compound  symmetry  system  method  remark  result
tetragonal Ge1 S4 Sc5  I4/m  -  r²SCAN  -  resistivity times mean free path along worst axis 15.4 ×10⁻¹⁶ Ω m²
In4SbS8  Cm  -  GGA-PBEsol  -  net moment 0.00 μB/atom
rhombohedral Bi2 K1 O6 Sb1  R3  -  r²SCAN shifted to the HSE06 gap  -  refractive index at long wavelengths 2.19; electronic permittivity 4.78; refractive index at 589 nm 2.28; birefringence at long wavelengths 0.058; birefringence at 589 nm 0.069; Abbe number 17
Sc12Co6Bi  Im-3  -  r²SCAN  -  reflectance (450 nm) 55 %; reflectance (550 nm) 54 %; reflectance (633 nm) 54 %; reflectance (650 nm) 54 %
rhombohedral Eu1 K1 S2  R3̄m  -  r²SCAN+rVV10  -  bulk over shear modulus 1.65; longitudinal sound speed 4.38 km/s; transverse sound speed 2.54 km/s; mean sound speed 2.81 km/s; Debye temperature 280 K; minimum lattice thermal conductivity 0.59 W/(m K)
hexagonal Cl3 Gd3 O6 W1  P6₃/m  at T = 600 K  r²SCAN  -  cubic forces at classical thermal displacements percent of harmonic 19; four phonon percent of heat carrying phonons scattering 12; tunnelling percent of conductivity 35
monoclinic P2 Pt1 S6  C2  nitrogen-on-sulfur substitution, 4c position, (x, y, z) = (0.24, -0.0, 0.76)  r²SCAN+rVV10 with HSE06 band edges  further charges may be stable  emission width at 300 K (hole capture at charge -1) 0.28 eV
orthorhombic La2 O4  Immm  -  r²SCAN  -  energy above hull 78 meV/atom; cohesive energy 6.27 eV/atom; density 5.73 g/cm³
β-molybdenum disilicide  -  sheared by +5.4% between the [11̄00] and [0001] axes  r²SCAN  doubtful: differences from other cells or methods may come from unequal k-meshes, smearings or other settings  lowest optical phonon at the zone centre (negative if imaginary) 198.1 cm⁻¹
tetragonal Mg2 Sc2 Zr1  I4/mmm  -  r²SCAN  -  nearest neighbours (Mg–Mg) 3.10 Å; nearest neighbours (Sc–Zr) 3.19 Å
monoclinic Bi4 Ca3 Sr2  P2₁/c  -  r²SCAN with the gap of HSE06, with independent particles  -  film's extinction coefficient k at 193 nm 1.86; film's refractive index n at 193 nm 1.12
ErPd2Si  Pnma  -  r²SCAN  -  reflectance (450 nm) 48 %; reflectance (550 nm) 52 %; reflectance (633 nm) 53 %; reflectance (650 nm) 52 %
orthorhombic Co1 La2 Pt1  Amm2  -  r²SCAN  -  nearest neighbours (Co–Pt) 2.84 Å; nearest neighbours (La–Co) 2.97 Å
SiSe2  P21/c  -  r²SCAN+D4  -  bulk modulus 14 GPa
orthorhombic gadolinium scandate  Pnma  -  r²SCAN  -  largest spin moment within a sphere 6.85 μB; best other order less best altermagnet -0.5 meV per magnetic atom
monoclinic Cl1 K5 O1  C2/c  -  r²SCAN+rVV10  -  quadrupole coupling size (Cl) 2.06 MHz; highest NQR line (Cl) 1.09 MHz
Mg2IrAu  P4/mmm  -  r²SCAN  -  width of hyperbolic range 0.00 eV; mean interband ε2 from 800 to 2500 nm 32
wurtzite MgSe  P63mc  -2.25% uniaxial strain along [1-100]  GGA-PBEsol  without LO-TO splitting  top optical phonon 294 cm-1
triclinic Ag1 B1 Se2  P1̄  -  r²SCAN+rVV10  -  mean phonon frequency (Ag) 84 cm-1; mean phonon frequency (B) 561 cm-1; mean phonon frequency (Se) 145 cm-1
orthorhombic B4 Ir3 Ru2 Y2  Fmmm  -  r²SCAN  -  resistivity times mean free path along worst axis 19.8 ×10⁻¹⁶ Ω m²
MgO2  Pa-3  -  PET-OMat-S (machine-learned potential)  -  mean lattice thermal conductivity at 300 K 28.52 W/(m K); mean lattice thermal conductivity at 300 K with a single isotope of each element 29.77 W/(m K)
MgCdSe2  R3m  Cd vacancy  r²SCAN+rVV10 with HSE06 band edges  -  transition level above valence band (-1/-2) 1.50 eV; transition level below conduction band (-1/-2) 0.81 eV
tetragonal Ag2 Mg1 Se4 Ti1  I4̄  free carriers (electrons)  r²SCAN + spin-orbit coupling  The undoped crystal's own electrons and holes change the coefficient by 10 μV/K or more up to 10¹⁸ per cm³ at 900 K, and the second set's often at heavier doping and lower temperature too. Those values hang on the gap, and on giving electrons and holes the same relaxation time. r2SCAN usually makes a gap too narrow. HSE06 gives these bands a gap of 2.02 eV  Seebeck coefficient at 300 K (doping 1e+18 per cm³) -610 μV/K; Seebeck coefficient at 300 K (doping 1e+19 per cm³) -413 μV/K; Seebeck coefficient at 300 K (doping 1e+20 per cm³) -227 μV/K; Seebeck coefficient at 300 K (doping 1e+21 per cm³) -73 μV/K
monoclinic Fe1 Sb1 Te1  P2₁/c  -  AMSET without the carriers' screening of phonons (r²SCAN's bands fitted to HSE06's, with spin-orbit coupling)  -  mobility of electrons at 600 K by AMSET 11 cm²/(V s); peak power factor with electrons at 600 K by AMSET 63.8 μW/(cm K²); Seebeck coefficient with 10¹⁹ electrons per cm³ at 600 K by AMSET -587 μV/K; peak figure of merit with electrons at 600 K for an assumed lattice 1.69; mobility of electrons at 600 K by AMSET along the second-best axis 11 cm²/(V s); rate at which polar phonons scatter electrons in the pure crystal at 600 K 66.7 per ps
GaSeCl  Pnnm  -  r²SCAN+rVV10 shifted to the HSE06 gap  -  refractive index at 589 nm (along a) 2.34; refractive index at 589 nm (along b) 2.20; refractive index at 589 nm (along c) 2.37
calcium metaborate(II)  -  (010) surface plane, top layer O, then Ca  r²SCAN  -  filled surface states above valence top 0.13 eV; tensile surface stress averaged over directions 0.7 N/m
Ca2GaAl  Cmcm  -  r²SCAN  -  reflectance (450 nm) 54 %; reflectance (550 nm) 57 %; reflectance (633 nm) 60 %; reflectance (650 nm) 61 %
orthorhombic Au1 F4  Fdd2  -  HSE  -  sizes of the largest moments within atomic spheres (Au) 0.40 μB; sizes of the largest moments within atomic spheres (F) 0.16 μB
trigonal Ba1 Co2 Ge1 O6  P3̄1m  without spin polarization  r²SCAN+U  -  energy of formation -1.87 eV/atom
amorphous Al3O3N  -  Ge on Al's site  HSE  this method missed its lab check in oxides; a learned potential made the glass  standard deviation over sites of the vertical level above valence band (charge 0 to +1) 0.33 eV; standard deviation over sites of the vertical level above valence band (charge 0 to -1) 0.39 eV; standard deviation over sites of the vertical level above valence band (charge -1 to 0) 0.52 eV
monoclinic Ag6 Sn1 Zn6  C2/m  gallium-on-zinc substitution (site 1 of 2), 1 of 12 replaced  r²SCAN  doubtful: a label or description may not fit the structure that was computed  lattice constant a 10.99 Å
orthorhombic O10 Sn3 Ti2  Cmm2  -  r²SCAN  -  largest Pockels coefficient 4.93 pm/V; largest n3r 56.2 pm/V; largest n3r over the permittivity along the field 0.60 pm/V